Compound, Space group, System, Functional, Remark, Result
TiN(100) on a ZrSe₃(001) substrate, -, -, r2SCAN+rVV10 with HSE06 band edges, this method failed a lab check: a barrier's change between two metals on one substrate, electron barrier 0.314 eV; hole barrier 0.633 eV
KNiFe2Br8, P1, -, HSE, -, sizes of the largest moments within atomic spheres (Fe) 3.90 μB; sizes of the largest moments within atomic spheres (Ni) 1.62 μB; sizes of the largest moments within atomic spheres (Br) 0.16 μB
ScHfFeRh intermetallic, P4mm, -, r²SCAN, -, largest spin moment within a sphere 0.93 μB
magnesium beryllium tin phosphide (MgBeSn₂P₄), I4̄, "(112) facet, terminated by P (out of 3 P) over P, from the bulk band edges", HSE, -, surface ionization energy 5.8 eV
Ti₂In intermetallic, Cmcm, -, GGA-PBEsol, -, lowest optical phonon at the zone centre (negative if imaginary) 29.01 cm⁻¹
zirconium platinum nitride (Zr₃PtN), Cmcm, -, r²SCAN, -, colour CIELAB (L*) 78; colour CIELAB (a*) -2; colour CIELAB (b*) 6; colour CIELAB (C*) 7
iron zinc germanide (FeZnGe), Pmmm, -, r²SCAN, -, nearest neighbours (Fe–Ge) 2.40 Å; nearest neighbours (Fe–Zn) 2.56 Å
Sc3AlN, Cmmm, -, MACE-MPA-0 (machine-learned potential), -, volume 17 Å³ per atom